Compound & Symmetry & Functional & Result & experimental value \\
\hline
TlCdPaBr6 & P-31c & r2SCAN+rVV10 & convex hull distance ΔE_hull 145 meV atom⁻¹; E_coh 3.36 eV atom⁻¹; density 5.33 g/cm^3; ΔEf with SOC -1.175 eV atom⁻¹ & - \\
orthorhombic Ag₂GeBr₄ & Fdd2, No. 43 & r2SCAN+rVV10 & convex hull distance ΔE_hull 27 meV atom⁻¹; E_coh 2.80 eV atom⁻¹; density 5.37 g/cm^3 & - \\
RbLiVCl6 & P312 & r2SCAN+U+rVV10 & convex hull distance ΔE_hull 54 meV atom⁻¹; density 2.40 g/cm^3 & - \\
orthorhombic PtPdNaO₄ & Imma, No. 74 & r2SCAN & convex hull distance ΔE_hull 22 meV atom⁻¹; E_coh 4.06 eV atom⁻¹; density 7.22 g/cm^3; ΔEf with SOC -0.902 eV atom⁻¹ & - \\
FrAsO2 & Pbcm & r2SCAN & convex hull distance ΔE_hull 7 meV atom⁻¹; density 5.62 g/cm^3; ΔEf with SOC -1.565 eV atom⁻¹ & - \\
tetragonal GaBaLiSb₂ & I-4m2, No. 119 & r2SCAN+rVV10 & convex hull distance ΔE_hull 13 meV atom⁻¹; E_coh 3.29 eV atom⁻¹; density 5.51 g/cm^3; ΔEf with SOC -0.796 eV atom⁻¹ & - \\
rhombohedral WBi₆O₁₂ & R-3, No. 148 & r2SCAN & convex hull distance ΔE_hull 13 meV atom⁻¹; E_coh 4.47 eV atom⁻¹; density 9.19 g/cm^3; ΔEf with SOC -1.389 eV atom⁻¹ & - \\
RbK2UTe4 & P2/m & r2SCAN+rVV10 & convex hull distance ΔE_hull 82 meV atom⁻¹; E_coh 3.43 eV atom⁻¹; density 4.77 g/cm^3; ΔEf with SOC -1.111 eV atom⁻¹ & - \\
In2GeIBrCl2 & I4mm & r2SCAN+rVV10 & convex hull distance ΔE_hull 168 meV atom⁻¹; E_coh 2.86 eV atom⁻¹; density 4.34 g/cm^3; ΔEf with SOC -0.721 eV atom⁻¹ & - \\
monoclinic ZnNaAsSe₃ & P2₁/m, No. 11 & r2SCAN+rVV10 & convex hull distance ΔE_hull 76 meV atom⁻¹; E_coh 2.96 eV atom⁻¹; density 4.59 g/cm^3 & - \\
PdVF6 & P-1 & r2SCAN+U & convex hull distance ΔE_hull 0.0 meV atom⁻¹; density 4.37 g/cm^3 & - \\
arsenopyrite-type RhP2 & P21/c & r2SCAN & convex hull distance ΔE_hull 0.0 meV atom⁻¹; E_coh 4.81 eV atom⁻¹; density 6.04 g/cm^3 & density = 6.119 g/cm³ (x-ray) \\